DFT results

delafossite CuTaN2 [R-3m] was studied in HSE06 with spin–orbit coupling, where its undoped conductivity over relaxation time (a, 900 K) equals 0.0017 ×10¹⁸ per Ω m s and its undoped conductivity over relaxation time (c, 900 K) equals 0.0012 ×10¹⁸ per Ω m s.
Within r2SCAN+rVV10, P2 Rb2 S6 [Immm] is found to have a hole mass (along a) of 0.60 m_e, a hole mass (along c) of 1.2 m_e and a hole mass (along b) of 10 m_e.
Cu1 Gd3 O6 [P$\bar{1}$] (gap: HSE06, wavelength: 589, thickness: 30) was studied in r2SCAN+U with independent particles and HSE06's gap, at long wavelengths, where its long-wave refractive index by independent particles equals 2.27 and its long-wave birefringence by independent particles equals 0.423.
Within r2SCAN, Al1 Nb1 Ni4 [F$\bar{4}$3m] is found to have a density of states within about 0.2 eV of the Fermi level of 0.990 states/eV per atom, a shear modulus (Hill average) of 89.81 GPa, a Young's modulus (Hill average) of 236.5 GPa, an elastic constant C11 of 309.0 GPa, an elastic constant C12 of 167.8 GPa and an elastic constant C44 of 105.5 GPa.
Within PBEsol+DMFT, Co8 Fe1 Ni2 Ru5 [I$\bar{4}$2m] is found to have a largest lasting moment of a d shell in the paramagnet of 1.203 μB, a largest instantaneous moment of a d shell of 2.132 μB and a mass enhancement of the quasiparticles of 1.815.
Within r2SCAN with spin–orbit coupling, n-type carriers in Ga7 Se10 [R32] is found to have a Seebeck coefficient at 600 K (doping 1e+18 per cm³) of -683 μV/K, a Seebeck coefficient at 600 K (doping 1e+19 per cm³) of -486 μV/K, a Seebeck coefficient at 600 K (doping 1e+20 per cm³) of -292 μV/K and a Seebeck coefficient at 600 K (doping 1e+21 per cm³) of -107 μV/K.
Within r2SCAN+rVV10, Ba1 Cu1 Pr1 S3 [Cmcm] is found to have a density of 4.97 g/cm³ and an energy above competing phases of -52 meV/atom.
Ga5 In1 Sr5 [P$\bar{6}$m2] was studied in r2SCAN, where its field gradient Vzz (In) equals 2.68 ×10²¹ V/m², its field gradient's asymmetry (In) equals 0.00, its quadrupole coupling size (In) equals 50.1 MHz and its highest NQR line (In) equals 8.35 MHz.
Within r2SCAN, chalcopyrite BeGeN$_{2}$(110) (5.9 Å thick film) is found to have a surface ionization energy of 6.19 eV.
Within r2SCAN with HSE06 band edges, a germanium-on-copper antisite in Cu1 Ge1 P1 S1 [R3m] (growth conditions giving the lowest defect formation energy) (remark: further charges may be stable) is found to have a formation energy with Fermi level at valence band top (charge +3) of 1.55 eV, a formation energy with Fermi level at valence band top (charge +2) of 1.57 eV, a formation energy with Fermi level at valence band top (charge +1) of 1.62 eV and a formation energy with Fermi level at valence band top (charge 0) of 2.24 eV.
Within PBEsol+DMFT, IrNi3Si2 [Pmc21] is found to have a largest lasting moment of a d shell in the paramagnet of 0.024 μB and a largest instantaneous moment of a d shell of 0.970 μB.
A randomly mixed alloy of La$_{2}$Cu$_{0.5}$Pd$_{0.5}$O$_{4}$ [I4/mmm] was studied in r2SCAN, where its mixing energy equals -6.0 meV/atom, its interaction parameter equals -0.167 eV per shared site, its net spin moment equals 0.00 μB/atom, its density equals 6.89 g/cm³ and its volume above Vegard's law equals 0.6 %.
Ge2 Mn1 Na2 Se6 [I4/mcm] was studied in r2SCAN+rVV10, where its shear modulus equals 11.4 GPa, its Young's modulus equals 29.1 GPa, its Poisson ratio equals 0.27, its density equals 4.20 g/cm³, its hydrostatic bulk modulus equals 20.6 GPa and its universal anisotropy index equals 1.9. As measured, Ge2 Mn1 Na2 Se6 (tetragonal) has a density of 4.15 g/cm³ (153 K, calculated from X-ray cell).
At1 Hg2 Se1 [C2] was studied in r2SCAN+rVV10, where its energy above hull equals 30 meV/atom, its density equals 8.42 g/cm³ and its formation energy with spin-orbit coupling equals -0.166 eV/atom.
N1 Ti1 Zr1 [C2/m] was studied in r2SCAN, where its mean Bader charge (Zr) equals 0.91 e, its mean Bader charge (Ti) equals 1.01 e and its mean Bader charge (N) equals -1.92 e.
Within r2SCAN, Ba2 Co1 Cu2 O2 S2 [I4/mmm] is found to have a highest phonon frequency of 557 cm-1, a highest longitudinal phonon frequency at gamma of 496 cm-1, a mean phonon frequency of 186 cm-1, a Debye temperature of the mean phonon frequency of 357 K, a widest phonon gap of 0 cm-1 and a zero point energy of 34.7 meV/atom.